Computed values

When GeHfO₈SiSn (Imm2, no. 44) is calculated with SevenNet-l3i5 (machine-learned potential), the volume of the conventional unit cell is 259.3 Å³, the number of formula units Z is 2 and the volume per atom is 10.81 Å³. We ran PET-OMat-S (machine-learned potential) on AlInN₃Sc (I4mm, no. 107) and found that its volume of the conventional unit cell (Z = 2) is 134.4 Å³ and its volume per atom is 11.20 Å³. When C₂Ti₃ (P-3m1, no. 164) is calculated with r2SCAN meta-GGA, the volume of the unit cell (Z = 1) is 60.35 Å³. We ran DFT (PBEsol) on GeSi (I-4m2, no. 119) (remark: doubtful) and found that its volume of the conventional unit cell is 66.55 Å³, its number of formula units Z is 2 and its volume per atom is 16.64 Å³.